{"compound": "HgRu2V", "space_group": "Fm-3m", "system": "at 10 GPa", "method": "DFT-r2SCAN", "DOS within ~0.2 eV of EF [states/eV per atom]": 1.078, "mean carrier speed at the Fermi energy [10⁵ m/s]": 2.706}
{"compound": "NiPtCo6", "space_group": "C2/m", "system": "uniaxial strain ∥ [100]: +2.4%, transverse dimensions constant", "method": "DFT-HSE06", "DOS within ~0.2 eV of EF [states/eV per atom]": 0.382, "spin polarization around the Fermi energy [%]": -46.77, "maximum atom-resolved spin moment [μ_B]": 2.099}